Computed values

According to r²SCAN+rVV10, Ba3HfO5 (P4/mmm) has a unit cell volume of 159.8 Å³, a number of formula units Z of 1 and a volume per atom of 17.75 Å³.
At the r²SCAN level, Rh2Pt3Cu3 (Immm) shows a conventional cell volume of 218.4 Å³ and a number of formula units Z of 2.